DFT results

formula; space group; method; result
Ca2Pd2CoNiP4; C222; PET-OMat-S (machine-learned potential); "volume of the unit cell 313.2 Å³; number of atoms in the cell 20"
Li4Ba4Bi3Sb; I4mm; r²SCAN; "cell volume 775.8 Å³; number of atoms in the cell 24"
CaPdH2; R-3m; r²SCAN; "unit cell volume (hexagonal axes) 174.9 Å³; number of formula units Z 3; volume per atom 14.58 Å³"
Sn2TiS2Se4; P-3m1; MACE-MPA-0+D3(BJ) (machine-learned potential); unit cell volume (Z = 1) 208.8 Å³
SrBaTi2O6; P4/mmm; GGA-PBEsol; unit-cell volume (10 atoms) 121.9 Å³
rock-salt lead monotelluride; -; GFN1-xTB (tight binding); "unit cell volume 241.3 Å³; number of atoms in the cell 8"
Be2BPN4; Pc; HSE; unit cell volume (Z = 2) 115.0 Å³
Rb2Cu2PdBr6; C2/m; r²SCAN+rVV10; cell volume V (22 atoms) 622.4 Å³
L10 NiPt; P4/mmm; r²SCAN; "unit-cell volume 26.24 Å³; number of atoms in the cell 2"
In2Ga2NAs3; P3m1; HSE; unit cell volume (8 atoms) 180.9 Å³
Cd4ZnHgTe6; P1; Stillinger-Weber (force field); volume of the conventional unit cell (Z = 1) 395.3 Å³
V2O; P-3m1; PET-MAD-S 1.6 (machine-learned potential); conventional cell volume (Z = 1) 31.02 Å³
GaAlNP; P3m1; rSCAN; "volume of the conventional unit cell 121.2 Å³; number of formula units Z 2"
InGaAlBiSb2; P3m1; r²SCAN; "conventional cell volume 193.0 Å³; number of formula units Z 1"
ethenetetracarbonitrile; P21/c; rev-vdW-DF2; "conventional cell volume 304.3 Å³; number of atoms in the cell 20"
BaAg2SiSe2S2; Fmm2; r²SCAN; unit-cell volume (Z = 4) 789.6 Å³